1. Cu2SnTe3 [#8], Mg substitutional on Cu (MgCu), 1 in 10: MS1 (remark: doubtful: it includes the strain energy of another functional's geometry) energy of substitution -1.00 eV
2. B20 NiSi [P213], Bi substituting for Si, 1 in 16: SG4 energy of substitution 3.44 eV
3. orthorhombic CaZrO3 [Pnma], K substituting for Zr, 1 in 8: DFT (PBEsol) energy of substitution 13.26 eV
4. Al3NZr5 [#193], S substitutional on N (SN), 1 in 4: DFT (PBEsol) energy of substitution 0.47 eV
5. D024 TiPd3 [P63/mmc], Ba substituting for Ti (site 2 of 2), 1 in 12: SevenNet-0 (machine-learned potential) energy of substitution 2.02 eV
6. Ta3WS7Se [Cm], Cl substituting for S (site 2 of 7), 1 in 21: PET-MAD-S 1.6 (machine-learned potential) (remark: doubtful: it includes the strain energy of another functional's geometry) energy of substitution -0.65 eV
7. Hf2NbSi8Ti [#6], Ta substitutional on Hf (TaHf) (site 1 of 2), 1 in 4: hybrid DFT (HSE06) energy of substitution 0.85 eV
8. Cu3Nb4 [#65], Hf substitutional on Nb (HfNb) (15-fold site), 1 in 16: PET-OMat-S (machine-learned potential) energy of substitution -0.47 eV
9. Ga2S2Te, I substitutional on Te (ITe) in a sheet, 1 in 12: rev-vdW-DF2 (remark: doubtful: it includes the strain energy of another functional's geometry) energy of substitution -0.85 eV
10. NaC (sodium carbide) [#71], Ba substitutional on Na (BaNa), 1 in 16: DFT (PBEsol) energy of substitution 0.64 eV
11. Au2Ba5Ga [#69], Ag substitutional on Au (AgAu), 1 in 8: BEEF-vdW (remark: doubtful: it includes the strain energy of another functional's geometry) energy of substitution 0.98 eV
12. ordered Ge3.5Si3.5C [#1], In substitutional on Si (InSi) (site 2 of 7), 1 in 14: DFT-LDA (remark: doubtful: it includes the strain energy of another functional's geometry) energy of substitution 1.17 eV
13. LaMg8Zn4 [#139], In substitutional on Zn (InZn) (site 1 of 2), 1 in 16: DFT (r2SCAN) energy of substitution -0.22 eV
14. CdZn3Te4 [R3m], Ga substituting for Cd, 1 in 4: DFT (PBEsol) energy of substitution 0.88 eV
15. HfSi2 (hafnium disilicide) [#15], Ga substitutional on Si (GaSi) (next to 4 Hf and 4 Si), 1 in 20: DFT (PBEsol) energy of substitution 0.03 eV
16. Ag3Sr5 [#69], Ba substitutional on Sr (BaSr) (4-fold site), 1 in 20: optB88-vdW energy of substitution 0.10 eV
17. AlGa3N3P [#160], O substitutional on N (ON), 1 in 12: hybrid DFT (HSE06) (remark: doubtful: it includes the strain energy of another functional's geometry) energy of substitution -2.40 eV
18. Cd5HgS4Te2 [#1], Se substitutional on S (SeS) (site 3 of 4), 1 in 16: r2SCAN+SOC (remark: doubtful: it includes the strain energy of another functional's geometry) energy of substitution 0.07 eV
19. AlLa3N [#166], O substitutional on N (ON), 1 in 7: hybrid DFT (HSE06) energy of substitution -3.04 eV
20. MoN6Sc5 [#12], O substitutional on N (ON) (site 2 of 2), 1 in 18: hybrid DFT (HSE06) (remark: doubtful: the cells may differ in a second way, such as a distortion that only some of them made, so their differences needn't come from the stated change) energy of substitution -2.90 eV
21. Ga2Se6Zn3 [#146], In substitutional on Zn (InZn), 1 in 9: PET-OMAD-S (machine-learned potential) energy of substitution 0.66 eV
22. Ag3AsO4 (silver arsenate) [#218], Ta substitutional on As (TaAs), 1 in 4: MACE-MPA-0 (machine-learned potential) energy of substitution -4.30 eV
23. CuInTe2 (copper indium telluride) [#122], Ta substitutional on In (TaIn), 1 in 8: PET-OMat-S (machine-learned potential) energy of substitution 2.11 eV
24. H4Na2NiO10Se2 [#2], N substitutional on O (NO) (site 4 of 5), 1 in 20: DFT (r2SCAN) energy of substitution 4.70 eV
25. L21 AlCo2Nb, Bi substitutional on Co (BiCo), 1 in 16: DFT (r2SCAN) energy of substitution 4.85 eV
26. A15 AuTa3, Co substitutional on Ta (CoTa), 1 in 24: hybrid DFT (HSE06) energy of substitution 1.09 eV
27. B2PSb [#160], Si substitutional on P (SiP) (site 2 of 2), 1 in 18: DFT (PBEsol) (remark: doubtful) energy of substitution 0.36 eV
28. AuKPRb [#40], Si substitutional on P (SiP), 1 in 8: hybrid DFT (HSE06) (remark: doubtful: it includes the strain energy of another functional's geometry) energy of substitution 1.72 eV
29. BaPt3 [#166], Sr substitutional on Ba (SrBa), 1 in 8: MACE-MPA-0 (machine-learned potential) energy of substitution 0.01 eV
30. Ta4Nb2C3 [P3m1], N substituting for C (site 1 of 3), 1 in 12: MS-B86bl (remark: doubtful: it includes the strain energy of another functional's geometry) energy of substitution -0.50 eV
31. Ag2MgS4Sn [#111], Cd substitutional on Ag (CdAg), 1 in 8: SevenNet-l3i5+D3(BJ) (machine-learned potential) energy of substitution -0.77 eV
32. Sr4GaBi [C2/c], Pb substituting for Bi, 1 in 4: r2SCAN+SOC (remark: doubtful: it includes the strain energy of another functional's geometry) energy of substitution 0.62 eV